DFT results

| crystal | symmetry | functional | result |
|---|---|---|---|
| SrMg2Au2 intermetallic | P4/mmm, tetragonal | r²SCAN | interband ε2 (3 eV) 2.7; interband ε2 (5 eV) 4.1 |
| YTh2P3 (yttrium thorium phosphide) | Immm, orthorhombic | r²SCAN | interband ε2 (0.5 eV) 4.3; interband ε2 (0.75 eV) 1.5; interband ε2 (1 eV) 0.93; interband ε2 (1.25 eV) 0.78; interband ε2 (1.5 eV) 0.76; interband ε2 (2 eV) 2.7 |
| Sc3Ru3Ga2B | P-62m | r²SCAN | interband ε2 (3 eV) 18; interband ε2 (5 eV) 10 |
| Ca2Ir2Zn3In intermetallic | Cm, monoclinic | r²SCAN | interband ε2 (0.5 eV) 72; interband ε2 (0.75 eV) 45; interband ε2 (1 eV) 32; interband ε2 (1.25 eV) 25; interband ε2 (1.5 eV) 28; interband ε2 (2 eV) 20 |
| LaMgPdGe2 (lanthanum magnesium palladium germanide) | I-4m2, tetragonal | r²SCAN | interband ε2 (0.5 eV) 5.4; interband ε2 (0.75 eV) 21; interband ε2 (1 eV) 36; interband ε2 (1.25 eV) 24; interband ε2 (1.5 eV) 21; interband ε2 (2 eV) 15 |
| SrZrRh intermetallic | P4/nmm, tetragonal | r²SCAN | interband ε2 (3 eV) 11; interband ε2 (5 eV) 7.2 |
| Y2Pd3Ga5 intermetallic | Ibam, orthorhombic | r²SCAN | interband ε2 (3 eV) 12; interband ε2 (5 eV) 7.6 |
| PtCu5Al2 intermetallic | Pbam, orthorhombic | r²SCAN | interband ε2 (0.5 eV) 133; interband ε2 (0.75 eV) 52; interband ε2 (1 eV) 25; interband ε2 (1.25 eV) 14; interband ε2 (1.5 eV) 8.7; interband ε2 (2 eV) 8.4 |
| NbCuZn | P21/m | r²SCAN | interband ε2 (0.5 eV) 86; interband ε2 (0.75 eV) 63; interband ε2 (1 eV) 46; interband ε2 (1.25 eV) 35; interband ε2 (1.5 eV) 26; interband ε2 (2 eV) 20 |
| HoPd2Sn | Fm-3m | r²SCAN | interband ε2 (0.5 eV) 41; interband ε2 (0.75 eV) 36; interband ε2 (1 eV) 22; interband ε2 (1.25 eV) 25; interband ε2 (1.5 eV) 27; interband ε2 (2 eV) 13 |
| CrRh5Pd2 intermetallic | I4/mmm, tetragonal | r²SCAN | interband ε2 (3 eV) 17; interband ε2 (5 eV) 4.4 |
| La3Ir2Ge3 (lanthanum iridium germanide) | Cmcm, orthorhombic | r²SCAN | interband ε2 (3 eV) 13; interband ε2 (5 eV) 9.3 |
| Sc2ZrP2 | P4/mbm | r²SCAN | interband ε2 (3 eV) 12; interband ε2 (5 eV) 9.5 |
| Ba3Pd2In9 intermetallic | Immm, orthorhombic | r²SCAN | interband ε2 (0.5 eV) 70; interband ε2 (0.75 eV) 53; interband ε2 (1 eV) 41; interband ε2 (1.25 eV) 32; interband ε2 (1.5 eV) 24; interband ε2 (2 eV) 19 |
| CaIn5 intermetallic | Cmmm, orthorhombic | r²SCAN | interband ε2 (3 eV) 7.8; interband ε2 (5 eV) 2.3 |
| LaIrGa intermetallic | Pnma, orthorhombic | r²SCAN | interband ε2 (3 eV) 14; interband ε2 (5 eV) 11 |